Calculated properties

formula & space group & system & theory & dopant acceptor ionization energy E$_{A}$ − E$_{V}$ [eV] & deepest defect level measured from the nearest band edge [eV] \\
\hline
CaLaAgHgO$_{4}$ & P2/c & substitutional Na on the Ca site (Na$_\text{Ca}$) & r2SCAN, against HSE06's band edges & 0.81 & 0.81 \\